zinc blende cadmium(II) selenide, P = 4 GPa / GW (G0W0@PBE) / calculated smallest direct gap: 1.453 eV; vs experiment: CdSe (zincblende, F-43m) at ambient pressure: band gap = 1.7 eV (300 K)
CaSb2Sn [P4/mmm, No. 123] / DFT (PBEsol) / mass density: 5.63 g/cm^3 / density of states at the Fermi energy: 0.84 per eV per atom
CoIrO2 [R-3m, No. 166] / r²SCAN+U / ΔEf: -0.93 eV atom⁻¹
barium selenate [I4_1/a, No. 88], temperature: 300 / DFT (r2SCAN) / phonon thermal conductivity κph in the direction where it is highest, from the Boltzmann equation with r2SCAN at 300 K: 1.47 W/m-K / mean κ_lat at 300 K with no phonon–isotope scattering (r2SCAN phonon BTE): 1.36 W/m-K / four-phonon contribution to the total scattering rate of heat-carrying phonons at 300 K (BTE, r2SCAN): 27 % / r2SCAN BTE mean free path Λ50 at 50% thermal conductivity accumulation at 300 K: 6.9 nm
scheelite-type hafnium germanate / PET-OMAD-S (machine-learned potential) / Hill shear modulus: 94.84 GPa / isotropic Young's modulus in the Voigt–Reuss–Hill (VRH) scheme: 249.9 GPa / elastic modulus C11: 419.1 GPa / elastic modulus C12: 176.3 GPa / elastic modulus C13: 138.0 GPa / elastic modulus C33: 334.3 GPa
AgPt [P-3m1, No. 164] / DFT (PBEsol) (remark: doubtful) / mean density of states in a window of roughly ±0.2 eV centred on EF: 0.656 states/eV per atom / average Fermi velocity: 5.528 10⁵ m/s
cobalt(II) tellurite [R-3, No. 148] / r²SCAN+U / largest atomic magnetic moment: 2.61 μB / μ_0M_s: 0.00 T / min(E_non-FM) − EFM: -5 meV per magnetic atom
MgZnSe2 [P3m1] / DFT (PBEsol) / softest optical mode frequency at q = 0 (negative if unstable): 50.13 cm^-1 / average high-frequency dielectric constant: 6.023 / n_avg (long-wavelength limit, mean over directions): 2.454